MoCoGa (space group F4̄3m) was studied in DFT (r2SCAN), where its first-neighbor distance r(Co–Ga) equals 2.42 Å and its first-neighbor distance r(Mo–Co) equals 2.42 Å.

Within r²SCAN+U+rVV10, KAgCoBr₄ (space group I4̄) is found to have a first-neighbor distance r(Co–Br) of 2.45 Å, a first-neighbor distance r(Ag–Br) of 2.68 Å and a first-neighbor distance r(K–Br) of 3.22 Å.

NaCr₅Se₈ (space group C2/m) was studied in DFT (r2SCAN), where its first-neighbor distance r(Cr–Se) equals 2.48 Å and its first-neighbor distance r(Na–Se) equals 3.32 Å.

Within r²SCAN+rVV10, HgV₂O₂F₈ (space group P1̄) is found to have a first-neighbor distance r(V–O) of 1.55 Å, a first-neighbor distance r(V–F) of 1.80 Å and a first-neighbor distance r(Hg–F) of 2.20 Å.

Within DFT (r2SCAN), Zr₂AuIn (space group Pmmm) is found to have a shortest Zr–Zr bond length of 2.93 Å, a first-neighbor distance r(Zr–Au) of 3.03 Å and a first-neighbor distance r(Au–In) of 3.06 Å.

Within DFT (r2SCAN), Y₃Pt₄In₇ (space group C2/m) is found to have a first-neighbor distance r(Pt–In) of 2.66 Å and a first-neighbor distance r(Y–Pt) of 3.11 Å.

Cs₃AcU₂Te₆ (space group C2/m) was studied in r²SCAN+rVV10, where its first-neighbor distance r(U–Te) equals 3.21 Å, its first-neighbor distance r(Ac–Te) equals 3.32 Å and its first-neighbor distance r(Cs–Te) equals 3.76 Å.

Within r²SCAN+rVV10, C6H9Cl3N2O5Sn (space group P-1) is found to have a first-neighbor distance r(H–O) of 1.01 Å, a first-neighbor distance r(N–H) of 1.01 Å, a first-neighbor distance r(H–C) of 1.07 Å, a first-neighbor distance r(C–O) of 1.23 Å, a first-neighbor distance r(N–C) of 1.34 Å and a first-neighbor distance r(Sn–O) of 2.12 Å.

Within DFT (r2SCAN), BaCoRuGe₂ (space group I4̄m2) is found to have a first-neighbor distance r(Co–Ge) of 2.37 Å, a first-neighbor distance r(Ru–Ge) of 2.37 Å and a first-neighbor distance r(Ba–Ge) of 3.46 Å.

Within r²SCAN+rVV10, NaTl2RhCl6 (space group Fm-3m) is found to have a first-neighbor distance r(Rh–Cl) of 2.33 Å, a first-neighbor distance r(Na–Cl) of 2.64 Å and a first-neighbor distance r(Tl–Cl) of 3.52 Å.

Rb₃LuCl₆ (space group R3̄) was studied in r²SCAN+rVV10, where its first-neighbor distance r(Lu–Cl) equals 2.58 Å and its first-neighbor distance r(Rb–Cl) equals 3.16 Å.

Within DFT (r2SCAN), Ti₆Ga₅Al (space group C2/m) is found to have a first-neighbor distance r(Ga–Al) of 2.76 Å, a shortest Ti–Ti bond length of 2.78 Å and a shortest Ga–Ga bond length of 2.79 Å.

Within DFT (r2SCAN), Ag2TeS (space group P1) is found to have a first-neighbor distance r(Ag–S) of 2.41 Å and a first-neighbor distance r(Te–S) of 2.46 Å.

Na₄CuPd₃O₈ (space group C2/m) was studied in r²SCAN+U, where its first-neighbor distance r(Cu–O) equals 1.98 Å, its first-neighbor distance r(Pd–O) equals 2.01 Å and its first-neighbor distance r(Na–O) equals 2.23 Å.

CsZnBe₂F₈ (space group R3̄) was studied in DFT (r2SCAN), where its first-neighbor distance r(Be–F) equals 1.52 Å, its first-neighbor distance r(Zn–F) equals 1.96 Å and its first-neighbor distance r(Cs–F) equals 3.01 Å.

Na₂TlPuI₆ (space group R3) was studied in r²SCAN+rVV10, where its first-neighbor distance r(Pu–I) equals 3.10 Å, its first-neighbor distance r(Na–I) equals 3.15 Å and its first-neighbor distance r(Tl–I) equals 3.38 Å.

Within DFT (r2SCAN), Ca₂InSn₃ (space group Cmmm) is found to have a shortest Sn–Sn bond length of 3.21 Å, a first-neighbor distance r(Ca–Sn) of 3.26 Å and a first-neighbor distance r(Ca–In) of 3.27 Å.

Nd₅Ge₃C (space group P6₃/mcm) was studied in DFT (r2SCAN), where its first-neighbor distance r(Nd–C) equals 2.59 Å and its first-neighbor distance r(Nd–Ge) equals 3.15 Å.

ScSn₂ (space group Cmmm) was studied in DFT (r2SCAN), where its shortest Sn–Sn bond length equals 2.95 Å and its first-neighbor distance r(Sc–Sn) equals 3.07 Å.

Within DFT (r2SCAN), Sc5Co4Cu (space group P4/mmm) is found to have a first-neighbor distance r(Sc–Co) of 2.68 Å and a first-neighbor distance r(Sc–Cu) of 2.81 Å.

Within r²SCAN+rVV10, Y₃RuSe (space group P2₁/m) is found to have a first-neighbor distance r(Y–Ru) of 2.82 Å and a first-neighbor distance r(Y–Se) of 2.87 Å.

Ta5Ru6Ge (space group Immm) was studied in DFT (r2SCAN), where its first-neighbor distance r(Ru–Ge) equals 2.62 Å and its first-neighbor distance r(Ta–Ru) equals 2.66 Å.

Within DFT (r2SCAN), Ag₈ZnAl₂ (space group C2/m) is found to have a first-neighbor distance r(Ag–Al) of 2.73 Å and a first-neighbor distance r(Ag–Zn) of 2.75 Å.

Within r²SCAN+rVV10, Tl₃NdDy₂Te₆ (space group C2/m) is found to have a first-neighbor distance r(Dy–Te) of 3.08 Å, a first-neighbor distance r(Nd–Te) of 3.16 Å and a first-neighbor distance r(Tl–Te) of 3.39 Å.

Zr₃Fe₅Co₃Al (space group R3m) was studied in DFT (r2SCAN), where its first-neighbor distance r(Fe–Co) equals 2.41 Å, its shortest Fe–Fe bond length equals 2.46 Å, its first-neighbor distance r(Co–Al) equals 2.82 Å, its first-neighbor distance r(Zr–Fe) equals 2.82 Å and its first-neighbor distance r(Zr–Co) equals 2.88 Å.

WFeB₄ (space group P6̄m2) was studied in DFT (r2SCAN), where its shortest B–B bond length equals 1.79 Å, its first-neighbor distance r(Fe–B) equals 2.03 Å and its first-neighbor distance r(W–B) equals 2.25 Å.

Rb₃NiF₇ (space group P4/mbm) was studied in r²SCAN+U, where its first-neighbor distance r(Ni–F) equals 1.78 Å and its first-neighbor distance r(Rb–F) equals 2.78 Å.

RbNa2NpBr6 (space group R3) was studied in r²SCAN+rVV10, where its first-neighbor distance r(Na–Br) equals 2.89 Å, its first-neighbor distance r(Np–Br) equals 2.91 Å and its first-neighbor distance r(Rb–Br) equals 3.31 Å.

Within DFT (r2SCAN), PtAgAu14 (space group Amm2) is found to have a first-neighbor distance r(Ag–Au) of 2.87 Å, a shortest Au–Au bond length of 2.87 Å and a first-neighbor distance r(Pt–Au) of 2.88 Å.

Within DFT (r2SCAN), Zn2InGa9 (space group I41/amd) is found to have a first-neighbor distance r(Zn–Ga) of 2.57 Å and a first-neighbor distance r(In–Ga) of 3.36 Å.

CePt₃Al₂ (space group P6/mmm) was studied in DFT (r2SCAN), where its first-neighbor distance r(Pt–Al) equals 2.56 Å and its first-neighbor distance r(Ce–Al) equals 3.24 Å.

Within DFT (r2SCAN), Li₂ScIrO₆ (space group P2₁/c) is found to have a first-neighbor distance r(Ir–O) of 1.88 Å, a first-neighbor distance r(Li–O) of 1.98 Å and a first-neighbor distance r(Sc–O) of 2.07 Å.